r²SCAN+rVV10 and r²SCAN gives ordered BiSbTe1.5Se1.5 (space group R3m) a mean electronic permittivity of 22.66.